* AgIn$_{3}$SbAsSe$_{2}$ (space group Pmm2), superlattice with 3/3 periodicity: r²SCAN average distance between As and its 4 nearest neighbours 2.655 Å